Calculated properties

Within HSE06+D3, Li₂MoO₃(TeO₃) (space group P2₁/c) is found to have a calculated electronic band gap of 4.22 eV.

Within r2SCAN meta-GGA, the neutral point defect V_Y in YMn₆Ge₆ (space group P6/mmm) (yttrium chemical potential at its upper limit) is found to have a defect formation energy without geometry optimisation of 4.01 eV and a change in total magnetic moment of 0.0 μB.